r2SCAN run on AlMn3O6 (space group Pna21) finished: average volume per atom = 10 Å3/atom
r2SCAN run on Pt2RhTa (space group Cmcm) finished: average volume per atom = 15 Å3/atom
r2SCAN run on LiMn2NSn (space group P4/mmm) finished: average volume per atom = 13 Å3/atom
r2SCAN+rVV10 run on Br2Cl6I3Sb (space group P-1) finished: average volume per atom = 33 Å3/atom